Simulation summary

[r²SCAN] tetragonal La2MgPd4Sn3 in P-4m2: reflectance at 450 nm = 31 %, reflectance at 550 nm = 51 %, reflectance at 633 nm = 52 %, reflectance at 650 nm = 52 %
[r²SCAN] tetragonal Zr2RhAu in P4/mmm: reflectance at 450 nm = 35 %, reflectance at 550 nm = 52 %, reflectance at 633 nm = 65 %, reflectance at 650 nm = 68 %